Simulation summary

compound; symmetry; functional; result
rhombohedral Br₃Cl₃CsNb; R3m, rhombohedral; r²SCAN+rVV10 shifted to the HSE06 gap; "n(E ⊥ c) at 589 nm 2.24; refractive index along the c axis at 589 nm 2.16"
monoclinic C₇H₇NO₂; P2₁, monoclinic; r²SCAN+rVV10 shifted to the HSE06 gap; "RI at 589 nm (vibration direction 29° from a) 1.50; n at 589 nm along the indicatrix axis 26° from the crystallographic c axis 1.92; refractive index n along [010] at λ = 589 nm 1.92"
triclinic C₃₄H₂₀N₂O₈; P-1, triclinic; r²SCAN+rVV10 shifted to the HSE06 gap; "index of refraction at 37° to the b-axis for a wavelength of 589 nm 1.45; RI at 589 nm (vibration direction 19° from a) 2.17; n at 589 nm along the indicatrix axis 17° from the crystallographic c axis 2.64"
trigonal F₇LaSr₂; P3m1, trigonal; r²SCAN shifted to the HSE06 gap; "n(E ⊥ c) at 589 nm 1.53; refractive index along the c axis at 589 nm 1.52"
monoclinic AgBrI₂Rb₄; P2/m, monoclinic; r²SCAN+rVV10 shifted to the HSE06 gap; "RI at 589 nm (vibration direction 10° from a) 1.96; n at 589 nm along the indicatrix axis 30° from the crystallographic c axis 1.97; refractive index n along [010] at λ = 589 nm 2.11"
orthorhombic H₄Li₃Rh; Cmcm, orthorhombic; r²SCAN shifted to the HSE06 gap; "refractive index at 589 nm for light polarized along a 0.73; refractive index n along [010] at λ = 589 nm 2.22; refractive index along the c axis at 589 nm 2.28"
monoclinic FeSe₅U₂; C2/c, monoclinic; r²SCAN shifted to the HSE06 gap; "n at 589 nm along the indicatrix axis 30° from the crystallographic c axis 2.86; refractive index n along [010] at λ = 589 nm 3.39; RI at 589 nm (vibration direction 22° from a) 3.71"
K2UPu2S6; C2/m; r²SCAN+rVV10 shifted to the HSE06 gap; "refractive index at 589 nm normal to the ab plane 2.01; refractive index n along [010] at λ = 589 nm 2.45; refractive index at 589 nm for light polarized along a 2.53"
orthorhombic CoCs₂Pt₂Se₄; Fmmm, orthorhombic; r²SCAN+rVV10 shifted to the HSE06 gap; "refractive index at 589 nm for light polarized along a 3.06; refractive index n along [010] at λ = 589 nm 2.94; refractive index along the c axis at 589 nm 2.84"
trigonal CDy₂N₂O₂; P-3m1, trigonal; r²SCAN shifted to the HSE06 gap; "n(E ⊥ c) at 589 nm 1.86; refractive index along the c axis at 589 nm 2.22"
triclinic AlCCl₄CuO; P-1, triclinic; r²SCAN+rVV10 shifted to the HSE06 gap; "RI at 589 nm (vibration direction 17° from a) 1.66; n at 589 nm along the indicatrix axis 25° from the crystallographic c axis 1.66; index of refraction at 6° to the b-axis for a wavelength of 589 nm 1.78"
NbSe2Br2; P-1; r²SCAN+rVV10 shifted to the HSE06 gap; "n at 589 nm along the indicatrix axis 15° from the crystallographic c axis 2.66; RI at 589 nm (vibration direction 14° from a) 2.93; index of refraction at 26° to the b-axis for a wavelength of 589 nm 3.00"